Computed values

Within PBE, CuScRbN2 (#115) is found to have a cell volume V (Z = 1) of 95.92 Å³.